Simulation summary

rVV10 gives Sn2SSe in Amm2 a unit cell volume (8 atoms) of 214.6 Å³ and a volume per atom of 26.82 Å³.
DFT (r2SCAN) predicts that Cu3Au-type Pt3Ge has a unit cell volume (Z = 1) of 60.86 Å³.
r2SCAN+rVV10 predicts that C9H4Ag2N2O3 in C2/c has a unit cell volume (160 atoms) of 2014 Å³ and a volume per atom of 12.59 Å³.
PET-OMat-S (machine-learned potential) gives HfZr5N6 in P2/m a unit cell volume of 144.7 Å³, a number of formula units Z of 1 and a volume per atom of 12.06 Å³.
DFT (PBEsol) predicts that CaAuSb in P63mc has a unit cell volume of 142.1 Å³, a number of formula units Z of 2 and a volume per atom of 23.69 Å³.
r2SCAN+D3(BJ) gives AsSeBr in P3m1 a unit cell volume of 77.05 Å³ and a number of formula units Z of 1.
DFT (PBEsol) gives Nb3C2 in C2/m a unit cell volume of 257.2 Å³, a number of atoms in the cell of 20 and a volume per atom of 12.86 Å³.
DFT (PBEsol) predicts that FeCuSbAsSe6 in R3 has a unit cell volume (hexagonal axes) of 640.6 Å³ and a number of atoms in the cell of 30.
DFT (PBEsol) gives ZrTiPt2Si2 in P-4m2 a unit cell volume of 105.7 Å³, a number of atoms in the cell of 6 and a volume per atom of 17.62 Å³.
DFT (PBE) predicts that Au2GaAl3 in Pmmm has a unit cell volume of 116.3 Å³, a number of formula units Z of 1 and a volume per atom of 19.38 Å³.
SevenNet-0 (machine-learned potential) gives copper a unit cell volume of 47.15 Å³ and a number of atoms in the cell of 4.
r2SCAN+D3 predicts that hausmannite (manganese(II,III) oxide) (remark: D3 may have made this false) has a unit cell volume (28 atoms) of 308.3 Å³.